Computed values

| compound | symmetry | functional | result |
|---|---|---|---|
| zinc-blende AlP | F-43m, cubic | PET-MAD-S 1.6 (machine-learned potential) | unit-cell volume 164.2 Å³; number of atoms in the cell 8 |
| VWRh10 | Imm2 | SevenNet-0 (machine-learned potential) | unit-cell volume (24 atoms) 341.3 Å³ |
| WHf8 | I4/mmm, tetragonal | r²SCAN | unit-cell volume (18 atoms) 387.1 Å³ |
| ScGaN2 | P2/m | GGA-PBEsol | unit-cell volume 123.9 Å³; number of atoms in the cell 12; volume per atom 10.33 Å³ |
| ordered Cd0.5Zn0.5Te | P-4m2, tetragonal | r²SCAN | unit-cell volume (4 atoms) 127.1 Å³ |
| CoRu2Mo | Pmm2, orthorhombic | SevenNet-l3i5 (machine-learned potential) | unit-cell volume (Z = 2) 108.6 Å³ |
| HgCd4S2Se3 | R3m | PBEsol+D3 | unit-cell volume (hexagonal axes, 30 atoms) 797.2 Å³ |
| Hf2K2P3F | R-3m, rhombohedral | r²SCAN | unit-cell volume (hexagonal axes) 509.3 Å³; number of formula units Z 3 |
| SnPd5 | C2/m, monoclinic | HSE | unit-cell volume (12 atoms) 186.9 Å³ |
| Cs2SnTeO6 | R3 | GGA-PBEsol | unit-cell volume (hexagonal axes, Z = 3) 575.2 Å³; volume per atom 19.17 Å³ |
| GeSc4Te7 | P-3m1 | DFT-LDA | unit-cell volume (12 atoms) 332.4 Å³ |
| Hf2N | Pnnm | optPBE-vdW | unit-cell volume (6 atoms) 93.20 Å³; volume per atom 15.53 Å³ |
| Sc5YAs6 | C2/m, monoclinic | r²SCAN | unit-cell volume 509.5 Å³; number of formula units Z 2 |
| Y4BiS3 | I4/mmm | HSE | unit-cell volume (Z = 2) 379.2 Å³ |
| SnInCsCl6 | P312, trigonal | r²SCAN+rVV10 | unit-cell volume (Z = 1) 319.0 Å³ |
| RuPrSi2 | P21/m, monoclinic | r²SCAN | unit-cell volume 149.6 Å³; number of atoms in the cell 8 |
| CuCaO2 | Cmmm, orthorhombic | SevenNet-0 (machine-learned potential) | unit-cell volume 96.04 Å³; number of formula units Z 2 |
| HfWN2 | P4/mmm | GGA-PBE | unit-cell volume 43.65 Å³; number of atoms in the cell 4 |
| ordered TaPtAl0.25In0.75 | P-43m, cubic | r²SCAN | unit-cell volume 235.6 Å³; number of atoms in the cell 12 |
| SrZrO3 | Pnma | vdW-DF-cx | unit-cell volume 275.4 Å³; number of atoms in the cell 20 |
| Ba2ZnV2O8 | P21/c | HSE06+D3 | unit-cell volume (Z = 4) 766.5 Å³; volume per atom 14.74 Å³ |
| scheelite-type TcRbO4 | - | SevenNet-l3i5 (machine-learned potential) | unit-cell volume (24 atoms) 485.6 Å³; volume per atom 20.23 Å³ |
| Cr3TiEuAs5 | P3m1, trigonal | r²SCAN | unit-cell volume (10 atoms) 186.9 Å³ |
| Cs3HSe2O8 | C2/m | HSE | unit-cell volume (Z = 2) 576.8 Å³ |
| ordered Hf0.25Zr0.25Ti0.5Ge0.5Si1.5 | C2, monoclinic | GAM | unit-cell volume (24 atoms) 342.1 Å³; volume per atom 14.26 Å³ |
| chalcopyrite SnZnP2 | - | r²SCAN+rVV10 | unit-cell volume (Z = 4) 358.1 Å³ |
| MoW4Si10 | C2/m, monoclinic | MACE-MPA-0 (machine-learned potential) | unit-cell volume 405.6 Å³; number of formula units Z 2 |
| Ni4HgCdO8 | F-43m, cubic | DFT-LDA | unit-cell volume 590.2 Å³; number of formula units Z 4 |
| CuPt2Co | P-6m2, hexagonal | GGA-PBEsol | unit-cell volume 52.92 Å³; number of formula units Z 1; volume per atom 13.23 Å³ |
| Y2OTe2 | P-6m2 | AM05 | unit-cell volume 134.7 Å³; number of atoms in the cell 5; volume per atom 26.94 Å³ |
| Mg2ScNi3 | P4/mmm | MACE-MPA-0 (machine-learned potential) | unit-cell volume 88.45 Å³; number of atoms in the cell 6 |
| Rb2Au2SeS3 | Amm2 | WC | unit-cell volume 418.3 Å³; number of formula units Z 2 |